Calculations on vacancy-mediated Zn diffusion on the Ga sublattice in wurtzite gallium(III) nitride (-4 charge state) with DFT (r2SCAN) (remark: The guest and the vacancy have formal charges of one sign, so they may repel, and be kept together only by the definition; this method missed its lab check) yield a migration energy within the (0 0 1) plane of 2.21 eV.